DFT-r2SCAN predicts that orthorhombic antiperovskite Ca3AsN has an energy above the convex hull of 0.0 meV per atom, an atomization energy per atom of 4.08 eV atom⁻¹ and a density ρ of 3.26 g/cm3.
r2SCAN with HSE06 band edges predicts that an O vacancy in BaY2O4 [#62] (4c position, (x, y, z) = (0.07, 0.25, 0.57)) (remark: further charges may be stable) has an unpaired-spin count for q = +2 of 0.00, an unpaired-spin count for q = +1 of 1 and an unpaired-spin count for q = 0 of 0.00.
DFT-r2SCAN gives ScMo2Al [#216] a first-neighbor distance r(Mo–Mo) of 2.78 Å, a first-neighbor distance r(Sc–Al) of 2.78 Å and a first-neighbor distance r(Sc–Mo) of 2.78 Å.
DFT-r2SCAN gives AgSnGaF6 [#149] an average volume per atom of 15.1 Å^3/atom.